DFT results

Compound  Symmetry  Theory  Hyperbolic window width [eV]  Average imaginary part of the interband relative permittivity (800–2500 nm)
Mg3Ag4Al  I4/mmm, No. 139  r2SCAN meta-GGA  0.00  23
BaTa3Se6  P63/mcm  r2SCAN+rVV10  0.16  0.02
La2MgPd3Sn4  P-4m2, No. 115  r2SCAN meta-GGA  0.00  23
Ca2Pd4AgAs3  P-4m2, No. 115  r2SCAN meta-GGA  0.00  26